Task: estimate the r2SCAN result for PdAg3 (space group Cmmm).
Answer: unit cell volume (Z = 2) 132.7 Å³ and volume per atom 16.59 Å³

Q: What does r2SCAN give for tetragonal intermetallic Ti₄Ni (space group I4/m)?
A: The volume of the conventional unit cell (10 atoms) is 154.8 Å³.

Q: What does r²SCAN+rVV10 give for tetragonal Ag₂MgO₄ (silver magnesium oxide) (space group I4₁/a)?
A: The cell volume V (Z = 4) is 313.9 Å³ and the volume per atom is 11.21 Å³.

Q: What does SevenNet-l3i5 (machine-learned potential) give for ScCuTe2 (space group P3m1)?
A: The volume of the unit cell is 105.1 Å³ and the number of atoms in the cell is 4.